Simulation summary

ScAuGa in P-62m by r²SCAN -> interband ε2 (3 eV) 19, interband ε2 (5 eV) 6.8
Mg5Rh6In in Immm by r²SCAN -> interband ε2 (0.5 eV) 34, interband ε2 (0.75 eV) 19, interband ε2 (1 eV) 12, interband ε2 (1.25 eV) 9.7, interband ε2 (1.5 eV) 11, interband ε2 (2 eV) 13
Ca2Pt4Si3Sb in P-4m2 by r²SCAN -> interband ε2 (0.5 eV) 50, interband ε2 (0.75 eV) 35, interband ε2 (1 eV) 34, interband ε2 (1.25 eV) 30, interband ε2 (1.5 eV) 26, interband ε2 (2 eV) 12
Ca3Pd3Ga2 in Cmcm by r²SCAN -> interband ε2 (3 eV) 6.5, interband ε2 (5 eV) 4.1